Simulation summary

According to DFT (r2SCAN), triclinic Mo6ScS8 (P-1, No. 2) has a maximum on-site magnetic moment of 0.19 μB, a spontaneous magnetization of 0.00 T, an absolute DOS spin polarization at E_F of 0.0 % and an E(lowest non-FM order) − E(FM) of -4 meV per magnetic atom.

According to DFT (r2SCAN), tetragonal ZnPdMn (I4mm, No. 107) has a maximum on-site magnetic moment of 4.00 μB, a spontaneous magnetization of 1.11 T, an absolute DOS spin polarization at E_F of 3 % and an E(lowest non-FM order) − E(FM) of 67.2 meV per magnetic atom.

At the DFT (r2SCAN) level, Sc2Fe3Ge (P63/mmc) shows a maximum on-site magnetic moment of 2.47 μB, a spontaneous magnetization of 0.00 T, an absolute DOS spin polarization at E_F of 0.0 % and an E(lowest non-FM order) − E(FM) of -43 meV per magnetic atom.

At the r2SCAN+U level, monoclinic NiCaF5 (C2/m, No. 12) shows a maximum on-site magnetic moment of 0.88 μB, a spontaneous magnetization of 0.00 T and an E(lowest non-FM order) − E(FM) of -61 meV per magnetic atom.

According to r2SCAN+U+rVV10, monoclinic FeAgOBr2 (C2/c, No. 15) has a maximum on-site magnetic moment of 3.72 μB, a spontaneous magnetization of 0.00 T and an E(lowest non-FM order) − E(FM) of -141 meV per magnetic atom.

According to DFT (r2SCAN), monoclinic InZr6Sc3 (P2_1/m, No. 11) has a maximum on-site magnetic moment of 0.43 μB, a spontaneous magnetization of 0.00 T, an absolute DOS spin polarization at E_F of 0.0 % and an E(lowest non-FM order) − E(FM) of -1 meV per magnetic atom.

According to r2SCAN+U, monoclinic TiCsI3 (C2/m, No. 12) (remark: the magnetic order is undecided) has a maximum on-site magnetic moment of 1.73 μB, a spontaneous magnetization of 0.00 T and an E(lowest non-FM order) − E(FM) of 0.0 meV per magnetic atom.

According to r2SCAN+U, LiCuVF7 (P-1) has a maximum on-site magnetic moment of 0.76 μB, a spontaneous magnetization of 0.00 T and an E(lowest non-FM order) − E(FM) of -16 meV per magnetic atom.

At the r2SCAN+U level, MnCrO3 (Cc) shows a maximum on-site magnetic moment of 3.35 μB and a spontaneous magnetization of 0.00 T.

At the r2SCAN+rVV10 level, rhombohedral MnGeF6 (R-3, No. 148) shows a maximum on-site magnetic moment of 4.25 μB, a spontaneous magnetization of 0.00 T and an E(lowest non-FM order) − E(FM) of -2 meV per magnetic atom.

According to r2SCAN+U+rVV10, rhombohedral V8O7F2 (R-3m, No. 166) has a maximum on-site magnetic moment of 2.33 μB and a spontaneous magnetization of 1.52 T.

According to r2SCAN+rVV10, monoclinic MoOCl3 (P2_1/c, No. 14) has a maximum on-site magnetic moment of 0.36 μB, a spontaneous magnetization of 0.00 T and an E(lowest non-FM order) − E(FM) of -1 meV per magnetic atom.

At the r2SCAN+U level, BaCo3O6 (R-3) shows a maximum on-site magnetic moment of 1.05 μB, a spontaneous magnetization of 0.00 T and an E(lowest non-FM order) − E(FM) of -3 meV per magnetic atom.

At the DFT (r2SCAN) level, hexagonal CoFeAs (P-62m, No. 189) shows a maximum on-site magnetic moment of 2.81 μB, a spontaneous magnetization of 0.00 T, an absolute DOS spin polarization at E_F of 0.0 % and an E(lowest non-FM order) − E(FM) of -7.1 meV per magnetic atom.

At the DFT (r2SCAN) level, orthorhombic CrNd2N3 (Immm, No. 71) (remark: 4f moments left out) shows a maximum on-site magnetic moment of 2.05 μB, a spontaneous magnetization of 0.00 T, an absolute DOS spin polarization at E_F of 0.0 % and an E(lowest non-FM order) − E(FM) of -187 meV per magnetic atom.

At the DFT (r2SCAN) level, orthorhombic FeZnCu4Ge2S8 (Amm2, No. 38) shows a maximum on-site magnetic moment of 3.20 μB, a spontaneous magnetization of 0.00 T and an E(lowest non-FM order) − E(FM) of -9 meV per magnetic atom.